We ran DFT (r2SCAN) on cubic PdBeSi (F-43m) and found that its unit cell volume is 170.5 Å³, its number of formula units Z is 4 and its volume per atom is 14.21 Å³.
We ran DFT (PBE) on tetragonal TiPt₂Pd (P4mm) and found that its cell volume is 62.19 Å³ and its number of formula units Z is 1.
When cubic TiNi₄Au (F-43m) is calculated with DFT (PBEsol), the cell volume (Z = 4) is 289.7 Å³.
We ran DFT (PBE) on B20 NiSi (P213) and found that its unit cell volume is 92.32 Å³ and its number of formula units Z is 4.
We ran PBEsol+D3 on rock salt InTe and found that its unit cell volume is 227.7 Å³ and its number of atoms in the cell is 8.
When cubic NiSnSb (F-43m) is calculated with SCAN, the unit cell volume is 247.7 Å³, the number of formula units Z is 4 and the volume per atom is 20.64 Å³.
We ran PBE+U on zircon TbVO₄ and found that its cell volume (Z = 4) is 331.0 Å³.
We ran DFT (r2SCAN) on Sc3CoGa5 (Amm2) and found that its volume of the conventional unit cell (18 atoms) is 304.4 Å³.